First-principles data

MgCu2-type Fe2Zr by r2SCAN → volume of the unit cell (24 atoms) 357.9 Å³
orthorhombic TaAu3 intermetallic (space group Pmmn) by r2SCAN → unit cell volume 138.0 Å³, number of atoms in the cell 8
orthorhombic aluminum gallium nitride AlGa3N4 (space group Pmm2) by GFN1-xTB (tight binding) → cell volume (8 atoms) 102.1 Å³
trigonal zirconium tantalum selenide Zr3TaSe8 (space group P-3m1) by r2SCAN+rVV10 → cell volume 297.1 Å³, number of atoms in the cell 12
monoclinic Ag2As2S3Te2Se (space group Cm) by LDA → unit cell volume 451.2 Å³, number of formula units Z 2
trigonal rhodium zinc antimonide Rh3Zn2Sb (space group P-3m1) by PET-OMat-S (machine-learned potential) → cell volume 89.88 Å³, number of atoms in the cell 6
monoclinic barium yttrium sulfide BaY2S3 (space group C2/m) by SevenNet-l3i5 (machine-learned potential) → conventional cell volume 292.6 Å³, number of atoms in the cell 12
ScCu4In (space group F-43m) by LDA → unit cell volume 326.4 Å³, number of formula units Z 4, volume per atom 13.60 Å³
rhombohedral cesium tin fluoride CsSnF3 (space group R3c) by r2SCAN → cell volume (hexagonal axes) 699.1 Å³, number of formula units Z 6
tetragonal SiGe7 (space group P-4m2) by Tersoff (force field) → cell volume V 178.2 Å³, number of formula units Z 1
PbZrO3 (space group Amm2) by MACE-MPA-0 (machine-learned potential) → unit cell volume 152.6 Å³, number of atoms in the cell 10
rhombohedral barium lead telluride BaPb3Te4 (space group R-3m) by r2SCAN+rVV10 → cell volume V (hexagonal axes) 872.6 Å³, number of atoms in the cell 24
triclinic S3O4F6 (space group P1) by r2SCAN+D4 → cell volume V 193.0 Å³, number of formula units Z 1
InAl2Bi3 (space group P3m1) by PBEsol → conventional cell volume (Z = 1) 203.7 Å³
tausonite (TiSrO3) by PBE → volume of the unit cell (Z = 1) 60.80 Å³
Ag6TaNbS8 (space group P-4m2) by PBEsol → unit cell volume 420.5 Å³, number of formula units Z 1